MnAg₅In₂ (Pmm2, no. 25)
functional: DFT-r2SCAN
magnetic moment: 4.19 μB per formula unit

AgCd₂AlS₄ (I4̄, no. 82)
functional: DFT-r2SCAN
net moment: 0.00 μB/formula unit